Computed values

HgTeO3 in P-1, holes / r2SCAN + spin-orbit coupling / (S²σ/τ)_max at room temperature 7.9 ×10¹⁰ W/(m K² s) / (S²σ/τ)_max at T = 600 K 15 ×10¹⁰ W/(m K² s) / (S²σ/τ)_max at T = 900 K 20 ×10¹⁰ W/(m K² s)
Sr2Zn3(PO4)2(TeO3)2 in P21/c, electrons / HSE06 + spin-orbit coupling / Seebeck coefficient α for a doping density of 1e+18/cm³ at 900 K -685 μV/K / Seebeck coefficient α for a doping density of 1e+19/cm³ at 900 K -487 μV/K / Seebeck coefficient α for a doping density of 1e+20/cm³ at 900 K -291 μV/K / Seebeck coefficient α for a doping density of 1e+21/cm³ at 900 K -110 μV/K
Mo$_{5}$Si$_{3}$ on O-terminated diamond(001) / r2SCAN / areal energy density of the interface -1.60 J m-2
SbAlO3 in Cm / PBEsol / electron effective mass 0.39 m₀
PaCrS$_{4}$ in C2/c / r2SCAN / EFG V$_{zz}$ (Cr) -1.59 ×10²¹ V/m² / EFG asymmetry (Cr) 0.26 / unsigned quadrupole coupling constant (QCC) of Cr 5.78 MHz / highest ν$_{NQR}$(Cr) 2.92 MHz
CdCs$_{6}$F$_{8}$ in R-3 / r2SCAN / electron effective mass 0.53 m₀
GaAs, C$_{As}$-V$_{Ga}$ complex / HSE06 (remark: C_As–v_Ga can rearrange into a lower defect; shallow levels aren't counted) / minimum stable defect charge q -3 e
Ga$_{2}$Ni$_{3}$Mg in P6/mmm / r2SCAN / N_3d(E$_{F}$) of Ni in states/(eV·Ni atom) 0.30 / N_4s(E$_{F}$) of Ga in states/(eV·Ga atom) 0.031 / N_4p(E$_{F}$) of Ga in states/(eV·Ga atom) 0.29
amorphous Hf49Ti23Zr16Sc12 oxide / r2SCAN+rVV10 (remark: a learned potential made the glass) / Born effective charge averaged over Hf atoms 5.10 e / Born effective charge averaged over O atoms -2.52 e / Born effective charge averaged over Sc atoms 3.94 e / Born effective charge averaged over Ti atoms 4.78 e / Born effective charge averaged over Zr atoms 5.19 e
trigonal Al1 As3 B1 In1 in P3m1, P3m1 order with 50% unlike pairs / PET-MAD-S 1.6 (machine-learned potential) / polycrystalline shear wave velocity 2.928 km/s / Debye temperature derived from elastic moduli 349.6 K
ZnFeSrP in P4/nmm / r2SCAN+rVV10 / N(E$_{F}$) 0.48 per eV per atom
chalcopyrite SnMgAs$_{2}$ / r2SCAN+rVV10 / ΔH$_{f}$ -0.40 eV atom⁻¹
Ga$_{2}$Te$_{2}$BrCl in Cm / r2SCAN+rVV10 / energy above the hull (EAH) 50 meV atom⁻¹ / atomisation energy per atom 3.03 eV atom⁻¹ / calculated density 4.46 g cm⁻³ / DFT+SOC formation energy -0.719 eV atom⁻¹
ZnUO4 in Cmmm / r2SCAN shifted to the HSE06 gap + spin-orbit coupling / refractive index along the a axis at 589 nm 2.29 / index of refraction along b at a wavelength of 589 nm 2.07 / RI at 589 nm (along c) 2.34
MnAuCoGe in F-43m / PBEsol+DMFT / maximum PM-phase persistent d-shell moment 3.794 μB / max. instantaneous d moment 3.892 μB
Pt$_{3}$Pd$_{3}$Rh in R-3 / r2SCAN / average volume of rhodium atoms by Bader partitioning 14.0 Å3 / average volume of palladium atoms by Bader partitioning 14.3 Å3 / average volume of platinum atoms by Bader partitioning 16.0 Å3
Ni$_{2}$PtFe$_{3}$ in Pmma / LDA / magnetic moment per atom 1.55 Bohr magnetons per atom
zinc-blende SiGe, C$_{Si}$-V$_{Ge}$ complex, an ordered alloy / HSE06 (remark: C_Si–v_Ge(-2) can rearrange into a lower defect; C_Si(0) can rearrange into a lower defect; v_Ge(-3) can rearrange into a lower defect) / pairing energy (> 0 is attractive) for E$_{F}$ at the CBM 0.27 eV
Li2UBr6 in C2/m / r2SCAN+U / Pugh's ductility index (B/G) 1.52 / P-wave velocity V$_{P}$ 2.28 km/s / v$_{t}$ 1.35 km/s / Debye-averaged speed of sound 1.50 km/s / Debye temperature θ$_{D}$ 143 K / minimum lattice contribution to the thermal conductivity 0.29 W/m-K
Sc2ZrN2 in R-3m / r2SCAN / EFG asymmetry (N) 0.00 / unsigned quadrupole coupling constant (QCC) of N 0.113 MHz / highest ν$_{NQR}$(N) 0.085 MHz
OsKSi in P4/nmm / optB86b-vdW / V/N 22.9 Å³/atom
TiHfN in Cmmm / PBEsol+DMFT at 600 K, paramagnetic / ratio of the DMFT effective mass to the band mass 1.10 / coefficient of the T-linear electronic heat capacity per formula unit in DMFT 3.8 mJ/(mol K²) / equal-time local moment from DMFT 1.537 μB / long-lived local magnetic moment (DMFT) 0.11 μB / PM-state E$_{gap}$ (DMFT) 0.0 eV
orthorhombic Ba2 Hf1 Mn1 Te5 in Cmc2_1 / r2SCAN+rVV10 / size of the spin moment per manganese atom with spin-orbit interaction included 4.23 μB
HgCs$_{2}$Cl in Cmcm / r2SCAN+rVV10 / Cs 5p electron count per atom (filled states) 6.0 / centroid of the occupied Cs 5p PDOS (E$_{F}$ = 0) -10.75 eV / Hg 5d electron count per atom (filled states) 10 / centroid of the occupied Hg 5d PDOS (E$_{F}$ = 0) -7.78 eV / Cl 3p electron count per atom (filled states) 5.8 / centroid of the occupied Cl 3p PDOS (E$_{F}$ = 0) -5.15 eV